DD-PBE0 predicts that AlSeAt (C2/m) has a calculated largest energy gap near the Fermi level of 2.378 eV and a calculated ε(lowest unoccupied) − ε(highest occupied) of 2.378 eV.
r2SCAN predicts that BiGaCl6 (R-3) has an atomic volume of 25 Å^3/atom.
r2SCAN+rVV10 gives Pb substituting for Au in KAuTe (P63/mmc) (25% Pb) a calculated ε(lowest unoccupied) − ε(highest occupied) of 0.000 eV.
HSE06 predicts that a random substitutional alloy of Mg₀.₆₃₆Pb₀.₃₆₄S (Fm3̄m) has a calculated electronic band gap E_g with SOC included of 1.95 eV.
r2SCAN+rVV10 predicts that Pb₃CaI₈ (R3̄m) has an atomic volume of 42 Å^3/atom.
r2SCAN predicts that PtRh₃V₂ (Cmmm) (shear strain of +3% between the [010] and [001] directions) has a calculated E_gap of 0.0 eV.
r2SCAN+rVV10 gives BiSb₃S₆ (P2₁/m) an average QTAIM charge of Bi of 1.42 e, an average QTAIM charge of Sb of 1.26 e and an average QTAIM charge of S of -0.87 e.
HSE06 predicts that the (21-30) surface of Mg2Sn3O8 (P63mc) (ending in O over half a plane of O and Sn2O2, from the bulk band edges) has a surface ionization potential (IP) of 7.7 eV.